{"compound": "AlSbO3", "space_group": "R-3", "method": "rev-vdW-DF2", "computed excess of a free layer's least direct gap over its band gap [eV]": 0.26, "depth of a free layer's highest filled level below the vacuum's [eV]": 5.48, "step in the vacuum level across a free layer [eV]": 0.00, "computed excess of a free layer's band gap over the crystal's [eV]": 0.92, "net moment of a free layer [μB per nm²]": 0}
{"compound": "2H-CrCuO2", "method": "r2SCAN+U", "density [g/cm³]": 5.62, "energy above competing phases [meV/atom]": -53}
{"compound": "SnFeCsS3", "space_group": "Fmm2, no. 42", "method": "r²SCAN", "formation energy [eV/atom]": -0.85}
{"compound": "Hg3AsS4Cl", "space_group": "P63mc, no. 186", "system": "temperature: 300, bands: hse06, carriers: electrons, doping: 19", "method": "perturbation theory (r2SCAN)", "electronic permittivity, as AMSET was given it": 6.9}
{"compound": "Cs2CdFeC6N6", "space_group": "Fm-3m, no. 225", "method": "r2SCAN+rVV10", "density [g/cm³]": 3.23, "energy above competing phases [meV/atom]": 32, "cohesive energy [eV/atom]": 5.38}
{"compound": "ordered AlP0.5Sb0.5", "space_group": "R3m, no. 160", "method": "GGA-PBE", "lowest optical phonon at the zone centre (negative if imaginary) [cm⁻¹]": 77.52}
{"compound": "Na13Li7As", "space_group": "P4/mmm", "method": "r²SCAN", "net magnetic moment [μB/atom]": 0.00}
{"compound": "Ni4CoMn4Mg", "space_group": "R-3m, no. 166", "method": "r²SCAN", "largest atomic moment [μB]": 3.62, "magnetisation [T]": 1.78, "size of the spin polarisation at Fermi level [%]": 100, "lead of parallel spins over the best other order [meV per magnetic atom]": 66}
{"compound": "YLi5O4", "space_group": "C2/m, no. 12", "method": "r2SCANh", "net magnetic moment [μB/atom]": 0.00}
{"compound": "Ti2TaC2N", "space_group": "P-3m1, no. 164", "method": "GGA-PBEsol", "lowest optical phonon at the zone centre (negative if imaginary) [cm⁻¹]": 153.8, "resistivity from phonons at 300 K (in the basal plane) [μΩ cm]": 14.90, "resistivity from phonons at 300 K (along c) [μΩ cm]": 16.29, "electron-phonon coupling constant λ": 0.539, "electrons' mean free path at 300 K [nm]": 5.802}
{"compound": "AsCl7", "space_group": "P21/m, no. 11", "method": "r2SCAN+rVV10", "density [g/cm³]": 2.09, "energy above competing phases [meV/atom]": 51, "cohesive energy [eV/atom]": 2.04}
{"compound": "ordered Zn0.5Cd0.5In2Se4", "space_group": "C2, no. 5", "method": "PET-OMat-S+D3(BJ) (machine-learned potential)", "lowest optical phonon at the zone centre (negative if imaginary) [cm⁻¹]": 30.35}
{"compound": "TiOHCl", "space_group": "Pmm2, no. 25", "system": "biaxially strained by -0.8% in the (001) plane", "method": "GGA-PBEsol", "volume [Å³/atom]": 11.9}
{"compound": "RbBr2", "space_group": "C2/m, no. 12", "method": "r2SCAN+rVV10", "net magnetic moment [μB/atom]": 0.00}
{"compound": "CuRbTe4", "space_group": "P212121, no. 19", "method": "r2SCAN+rVV10", "volume [Å³/atom]": 32.9}
{"compound": "NaSbSe2", "space_group": "P41212, no. 92", "method": "r2SCAN+rVV10", "computed least direct gap [eV]": 1.00, "measured": "NaSbSe2 (Fm-3m): band gap 1.3 eV (298 K, approximate)"}